Simulation summary

Sr2Pt4Zn3Si [P-4m2]; r2SCAN; closest Pt–Si contact distance: 2.47 Å; closest Pt–Zn contact distance: 2.47 Å; closest Sr–Zn contact distance: 3.27 Å